Computed values

Compound & Space group & Theory & Lowest zone-centre optic mode frequency (negative when imaginary) [cm⁻¹] & Orientation-averaged phonon thermal conductivity at 300 K [W/m·K] & Tr(κL)/3 at 300 K with zero isotopic mass variance [W/m·K] & observed \\
\hline
MgAl2O4 spinel & Fd-3m & PBEsol & 254.3 & 34.06 & 34.47 & thermal conductivity = 15 W/(m K) (ceramic) \\